Formula & Symmetry & Case & Functional & Remark & Result \\
\hline
Sr2SnPtO6 & Fm-3m & - & EV93 & doubtful: the gap is so narrow that the bands may be crossed or inverted & calculated minimum direct energy gap 0.041 eV \\
monoclinic CaThSi2 & C2/c, monoclinic & (001) surface & r2SCAN meta-GGA & on (001), next to Ca, Si and Th & DFT-r2SCAN reaction barrier for N2 dissociation from the adsorbed molecular precursor 0.56 eV; energy of dissociatively adsorbed N2 with adjacent fragments, using the r²SCAN functional -3.02 eV \\
tetragonal Sr2MgAu7 & P-4m2, tetragonal & - & r2SCAN meta-GGA & - & absolute value of the nuclear quadrupole coupling constant of magnesium 2.63 MHz; highest-frequency Mg NQR line 0.788 MHz \\
monoclinic scandium dioxide & C2/m, monoclinic & mobile holes (h⁺) & HSE06 with spin–orbit coupling & - & thermopower at 300 K for a doping level of 1e+18 cm⁻³ 705 μV/K; thermopower at 300 K for a doping level of 1e+19 cm⁻³ 507 μV/K; thermopower at 300 K for a doping level of 1e+20 cm⁻³ 311 μV/K; thermopower at 300 K for a doping level of 1e+21 cm⁻³ 135 μV/K \\